Q: What does r2SCAN+rVV10 give for CaInSe₂ (P4/mmm, tetragonal)?
A: The distance to the convex hull is 67 meV per atom, the cohesive energy (E_coh) is 3.99 eV/atom, the density of states at the Fermi level is 0.28 per eV per atom, the Sommerfeld parameter γ from the bare DOS at EF is 2.60 mJ/(mol K²) and the D_calc is 5.11 g/cm^3.